Computed values

Hg1 In4 P4 Se1 (R3m) / r2SCAN meta-GGA / frequency of the lowest Γ-point optical mode (negative values denote imaginary frequencies) 21.74 cm^-1
S2 Te1 Zn3 (Cc), Zn-site Ce (CeZn), Wyckoff site 4a, x = 0.04, y = 0.24, z = 0.5 / r2SCAN with HSE06 band edges (remark: further charges may be stable) / unpaired electron count at charge +1 1 / unpaired electron count at charge 0 2
As1 La1 Se1 (Pnma) / r2SCAN+rVV10 / average atomic basin volume of lanthanum from Bader analysis 20.9 Å³ / average atomic basin volume of arsenic from Bader analysis 25.6 Å³ / average atomic basin volume of selenium from Bader analysis 29.9 Å³
cesium lead manganese bromide CsPb2MnBr8 (P-1) / HSE06 hybrid DFT / size of the largest magnetic moment inside any manganese atomic sphere 4.09 μB / size of the largest magnetic moment inside any bromine atomic sphere 0.10 μB
barium calcium indium nitride BaCaIn2N2 (Imma) / DFT-LDA (remark: doubtful: it includes the strain energy of another functional's geometry) / formation energy from the elements -0.6 eV per atom
Cs3 P2 S8 Sm1 (P2_1/c), (101) surface plane, outermost layer Cs (out of CsS), subsurface half a layer of S, S, S (out of CsS), CsS, 2 P (out of CsP2S), CsS (out of CsP2S), Sm, 2 S, Cs (out of CsS), 2 S, half a layer of S, S, S (out of CsS) and 2 S, from the bulk band edges / HSE06 hybrid DFT (remark: 4f levels left out) / surface ionisation energy 5.0 eV
Fe4Co intermetallic (I4/m) / r2SCAN meta-GGA / K0 186 GPa
cadmium indium selenide CdIn2Se4 (I-42m) / r2SCAN+rVV10 / mean energy of the filled selenium 4p states measured from the valence band edge -2.09 eV
wolframite-type FeVO4 / r2SCAN+U / spacing between the uppermost valence band and the next one of like spin 0.16 eV
Al1 B1 C1 (P-6m2) / r2SCAN meta-GGA / Re εr at 633 nm wavelength 14 / imaginary permittivity ε″ at 633 nm 22
Cu(HSeO3)2·2H2O (P2_1/c) / r2SCAN+rVV10 shifted to the HSE06 gap / refractive index for 589 nm light polarised parallel to the b-axis 1.72 / a-axis refractive index at 589 nm 1.76 / index of refraction at 589 nm for light polarized perpendicular to the ab-plane 1.83
Li2Cu5Zn5 intermetallic (P3m1) / r2SCAN meta-GGA / formation energy from the elements -0.1 eV per atom